Calculated properties

GaIn2Y2N5 (space group R-3m, no. 166) / DFT (r2SCAN) / volume of the conventional unit cell (hexagonal axes): 382.5 Å³ / number of formula units Z: 3 / volume per atom: 12.75 Å³